NbO(AsO4) in P4/n
functional: r²SCAN
unit cell volume (14 atoms): 176.3 Å³

CdHgTe$_3$Zn in P3m1
functional: Stillinger-Weber (force field)
unit cell volume (Z = 1): 191.1 Å³

TiNi2Al2 in R3m
functional: MACE-MPA-0 (machine-learned potential)
unit cell volume (hexagonal axes): 200.4 Å³
number of formula units Z: 3
volume per atom: 13.36 Å³

GePd$_4$Si in C2/m
functional: MACE-MPA-0 (machine-learned potential)
unit cell volume: 363.9 Å³
number of formula units Z: 4
volume per atom: 15.16 Å³

CaF$_6$Pb in R$\bar{3}$
functional: r2SCAN+rVV10
unit cell volume (hexagonal axes): 293.3 Å³
number of formula units Z: 3

MgO$_6$Sb$_2$ in Pbcn
functional: r²SCAN
unit cell volume: 406.4 Å³
number of formula units Z: 4
volume per atom: 11.29 Å³

Hf$_2$O$_6$PbSn in P4/mmm
functional: PBEsol
unit cell volume: 137.9 Å³
number of atoms in the cell: 10

ordered Ga$_{0.75}$Al$_{0.25}$N in R3m
functional: HISS
unit cell volume (hexagonal axes): 262.1 Å³
number of atoms in the cell: 24

AgAlCu in P3m1
functional: PET-OMAD-S (machine-learned potential)
unit cell volume (Z = 1): 43.72 Å³
volume per atom: 14.57 Å³

TiRhAs in F-43m
functional: r²SCAN
unit cell volume: 201.2 Å³
number of atoms in the cell: 12

Rb3K(CO3)2 in P-3m1
functional: r²SCAN
unit cell volume (12 atoms): 213.1 Å³
volume per atom: 17.76 Å³

CuF$_{12}$Pt$_2$ in P$\bar{1}$
functional: r2SCAN+U+rVV10
unit cell volume (15 atoms): 183.2 Å³

Cu$_2$Th in P6/mmm
functional: PBEsol
unit cell volume: 55.59 Å³
number of formula units Z: 1

Cu$_2$Se in Pn$\bar{3}$m
functional: SevenNet-0 (machine-learned potential)
unit cell volume: 146.1 Å³
number of formula units Z: 2
volume per atom: 24.35 Å³

CdZn2SSe2 in Cm
functional: PBEsol
unit cell volume (Z = 2): 275.6 Å³
volume per atom: 22.96 Å³

Al3Rh3NiPd2Zn3 in Imm2
functional: MACE-MPA-0 (machine-learned potential)
unit cell volume: 327.9 Å³
number of formula units Z: 2